Calculated properties

compound, space group, method, result
galena (PbS), Fm-3m, GGA-PBEsol, unit cell volume 205.7 Å³; number of formula units Z 4
cubic Y2Si2O7, Fd-3m, GGA-PBEsol, unit cell volume 885.5 Å³; number of atoms in the cell 88